DFT results

AlScBa₂S₅ (Cmc2₁) by r2SCAN+rVV10 and r2SCAN => maximum e33 over all directions 0.11 C m⁻², maximum longitudinal piezoelectric strain constant 6.1 pC/N, largest shear piezoelectric modulus d 11.5 pC/N, abs(dh) 1.4 pC/N, maximum longitudinal piezoelectric voltage coefficient 55.8 mV m/N, largest electromechanical coupling k_t² 0.2 %
AlAu₄AgSc₂ (R3̄m) by DFT-r2SCAN => plasma energy 5.18 eV, rms electron group velocity at EF 6.30 ×10⁵ m/s, figure of merit ρ0λ 12.5 ×10⁻¹⁶ Ω m², minimum plasma frequency 5.06 eV, maximum plasma frequency 5.40 eV, product of bulk resistivity and mean free path (ρ0λ) along the optimal axis 12.1 ×10⁻¹⁶ Ω m²